First-principles data

* lanthanum beryllate in Ima2: DFT-r2SCAN volume of the unit cell (Z = 4) 407.2 Å³, volume per atom 11.31 Å³
* AlCu8 in C2/m: DFT-PBEsol volume of the unit cell (Z = 2) 211.5 Å³
* AsScTaZn in Pmmn: DFT-PBEsol volume of the unit cell 145.5 Å³, number of formula units Z 2
* FeNdNi4 in P-6m2: DFT-PBEsol volume of the unit cell 80.76 Å³, number of atoms in the cell 6
* HfWTiC3 in P3m1: DFT-r2SCAN volume of the unit cell (Z = 1) 65.53 Å³, volume per atom 10.92 Å³
* MoNbS6Ti in P3m1: r2SCAN+rVV10 volume of the unit cell (Z = 1) 169.8 Å³
* ordered TiSi0.25Ge0.75 in Pmm2: DFT-PBE volume of the unit cell 143.6 Å³, number of atoms in the cell 8
* LuO6Pb2Sb in Fm-3m: DFT-r2SCAN volume of the unit cell 564.0 Å³, number of atoms in the cell 40, volume per atom 14.10 Å³
* S2Sn3Te in P-3m1: CHGNet 0.3.0 (machine-learned potential) volume of the unit cell (12 atoms) 329.5 Å³, volume per atom 27.46 Å³
* BLiSe2 in I-42d: r2SCAN+rVV10 volume of the unit cell 281.0 Å³, number of atoms in the cell 16
* Ta2TiW3 in P2/m: AM05 volume of the unit cell (Z = 1) 97.36 Å³
* C2CrTa in R-3m: DFT-PBEsol volume of the unit cell (hexagonal axes, Z = 3) 117.2 Å³
* HfTe2Se in Pm: r2SCAN+D3(BJ) volume of the unit cell 220.3 Å³, number of atoms in the cell 8
* Li2O9Ta2Te in R3c: DFT-HSE06 volume of the unit cell (hexagonal axes, Z = 6) 868.6 Å³, volume per atom 10.34 Å³
* cesium azide in P4/mmm: DFT-r2SCAN volume of the unit cell (Z = 1) 91.19 Å³
* NbMo3S4Se4 in Pm: DFT (LDA) volume of the unit cell 223.1 Å³, number of formula units Z 1
* Cu2S8Tl2Zr3 in C2/m: DFT-r2SCAN volume of the unit cell (Z = 2) 679.2 Å³
* calcite-type gallium borate: DFT-r2SCAN volume of the unit cell (hexagonal axes, 30 atoms) 258.4 Å³, volume per atom 8.615 Å³
* fluorite-type In2Pt: DFT (LDA) volume of the unit cell 252.6 Å³, number of formula units Z 4
* Cd3Se2Sn3Te4 in C2/m: MS-B86bl volume of the unit cell (Z = 2) 680.9 Å³
* YCuPbS3 in P21/m: PET-MAD-S 1.6 (machine-learned potential) volume of the unit cell 261.9 Å³, number of atoms in the cell 12, volume per atom 21.82 Å³
* Ca3Au2Ga7 in R-3m: DFT-r2SCAN volume of the unit cell (hexagonal axes, Z = 3) 707.4 Å³, volume per atom 19.65 Å³
* Sr4SeSI4 in C2/m: rev-vdW-DF2 volume of the unit cell 752.6 Å³, number of formula units Z 2
* B2 YAu in Pm-3m: DFT-r2SCAN volume of the unit cell (2 atoms) 46.08 Å³